crystal, space group, case, method, mean distance from Co to its 10 nearest neighbours [Å], mean distance from Rh to its 10 nearest neighbours [Å]
Ti2CoRhCu2, "C2/m, No. 12", superlattice with 2/2 periodicity, r2SCAN, 2.580, 2.662